First-principles data

Compound, Space group, Theory, Result
α-BeCl2, Ibam, DFT-LDA, directionally averaged hole effective mass (harmonic mean) 2.921 m_0
orthorhombic AlFe3Ni2O8, "Imma, #74", r2SCAN+U, volume per atom 10.2 Å³/atom